First-principles data

tetragonal AgAl$_3$CoIr in I4/mmm, #139 by PET-OMat-S (machine-learned potential) => volume of the unit cell 338.9 Å³, number of formula units Z 4
orthorhombic AsAu$_4$Bi$_3$Ca$_4$ in Imm2, #44 by hybrid DFT (HSE06) => cell volume V 619.0 Å³, number of atoms in the cell 24